U2MnO2Te2 [P-4m2] was studied in r2SCAN+rVV10, where its conventional cell volume (7 atoms) equals 154.7 Å³.
Within LDA, CsTlHfF6 [P312] is found to have a cell volume of 189.1 Å³ and a number of atoms in the cell of 9.
As2S5 (arsenic pentasulfide) [P2_1/c] was studied in r2SCAN+rVV10, where its conventional cell volume (Z = 4) equals 701.1 Å³.
Within r2SCAN, AcH2 (actinium dihydride) [Fm-3m] is found to have a volume of the conventional unit cell (12 atoms) of 207.4 Å³.
Within LDA, AgAuSc [P4/mmm] is found to have a cell volume V of 103.6 Å³, a number of atoms in the cell of 6 and a volume per atom of 17.26 Å³.
Within r2SCAN, Co4MnLu [P6_3mc] is found to have a volume of the unit cell (12 atoms) of 161.9 Å³ and a volume per atom of 13.49 Å³.
Within rev-vdW-DF2, PdGeS3 [Pmma] is found to have a cell volume (10 atoms) of 214.1 Å³.
Within PBEsol+D3(BJ), AgCdI3 [C2/m] is found to have a unit cell volume of 617.4 Å³, a number of formula units Z of 4 and a volume per atom of 30.87 Å³.
SnGe3Te4 [R3m] was studied in r2SCAN+rVV10, where its unit cell volume (hexagonal axes, 24 atoms) equals 691.4 Å³.
Al3AgAs2Te2 [P-4m2] was studied in PET-OMAD-S (machine-learned potential), where its cell volume V equals 210.0 Å³ and its number of atoms in the cell equals 8.
Fe3PbSb2 [P-6m2] was studied in BEEF-vdW, where its volume of the conventional unit cell (Z = 1) equals 118.9 Å³.
Nb2O5 (niobium(V) oxide) [Cmmm] was studied in SevenNet-0 (machine-learned potential), where its unit cell volume (Z = 2) equals 201.9 Å³ and its volume per atom equals 14.42 Å³.
MnCoCdSe4 [Imma] was studied in r2SCAN, where its volume of the conventional unit cell equals 607.0 Å³, its number of formula units Z equals 4 and its volume per atom equals 21.68 Å³.
SnGeTe2 [R-3m] was studied in PBEsol, where its unit cell volume (hexagonal axes) equals 340.4 Å³ and its number of atoms in the cell equals 12.
Within r2SCAN, Be2Hg4TeSe5 [Cm] is found to have a cell volume of 612.9 Å³ and a number of atoms in the cell of 24.
ZrHf3Sr2Ba2O12 [P-1] was studied in PBE, where its unit cell volume (20 atoms) equals 288.3 Å³.